Computed values

## triclinic Cd2ZnC10N4O8H14Cl4 [No. 2]
r2SCAN results
formation energy: -0.70 eV per atom

## monoclinic Rb3ZrSb2Te6 [No. 12]
r²SCAN+rVV10 results
formation energy: -0.79 eV per atom

## monoclinic Sb4O5I2 [No. 14]
r²SCAN+D4 results
formation energy: -1.19 eV per atom

## CsCl-type HoHg
r2SCAN results
formation energy: -0.59 eV per atom

## orthorhombic MnFe2Ge2 [No. 51]
r2SCAN results
formation energy: -0.05 eV per atom

## trigonal ordered Al4.5Ga1.5N [No. 164]
PBEsol results
formation energy: -0.09 eV per atom

## monoclinic La2SiO5
r²SCAN0 results
formation energy: -3.69 eV per atom

## monoclinic Ba3Si2As4 [No. 15]
HSE06 results
formation energy: -0.94 eV per atom

## La8RhGe5 [I-4]
r2SCAN results
formation energy: -0.90 eV per atom

## Zn3Al6SiP4Se8 [I-42m]
r2SCAN results
formation energy: -0.83 eV per atom

## BaSrCl4 [P4/mmm]
PET-MAD-S 1.6 (machine-learned potential) results
formation energy: -2.92 eV per atom

## rhombohedral CaLa2ZrO6 [No. 148]
MS2 results
formation energy: -3.53 eV per atom

## Sc3PtZn2 [P-3m1]
r2SCAN results
formation energy: -0.76 eV per atom

## monoclinic Mg2CdSe3 [No. 9]
r2SCAN results
formation energy: -1.24 eV per atom

## hexagonal Ti4PN2S [No. 187]
r2SCAN results
formation energy: -1.66 eV per atom

## rhombohedral InGa2B2P5 [No. 160]
mBEEF results
remark: doubtful: it includes the strain energy of another functional's geometry
formation energy: -0.09 eV per atom

## Sc3InS6 [R3]
rSCAN results
remark: doubtful: it includes the strain energy of another functional's geometry
formation energy: -1.83 eV per atom

## monoclinic Pb2CuCl6 [No. 14]
r²SCAN+rVV10 results
formation energy: -1.23 eV per atom

## tetragonal Hg2Zn2Se3Te [No. 115]
r2SCAN results
formation energy: -0.49 eV per atom

## tetragonal Pb2AuCuS2F2 [No. 115]
TM results
remark: doubtful: it includes the strain energy of another functional's geometry
formation energy: -1.03 eV per atom

## rhombohedral K2InTiCl6 [No. 148]
PBEsol results
formation energy: -1.63 eV per atom

## monoclinic Ga2SbTeSe3 [No. 8]
LDA results
remark: doubtful: it includes the strain energy of another functional's geometry
formation energy: -0.27 eV per atom

## V3W5 [P4/mmm]
r2SCAN results
formation energy: -0.09 eV per atom

## orthorhombic NbZr2TiN2 [No. 38]
r2SCAN results
formation energy: -1.30 eV per atom